Pb2ZnI6 (Pm) by HSE06 → computed band gap 2.9 eV
Na$_{3}$Fe$_{5}$O$_{8}$ (P1) by r2SCAN → computed band gap 0.4 eV
Y2CO (R-3m) by r2SCAN → computed band gap 0.0 eV
SnGeO$_{4}$ (I$\bar{4}$m2), -1.5% equibiaxial strain in (100) by HSE06@PBE → computed band gap 3.2 eV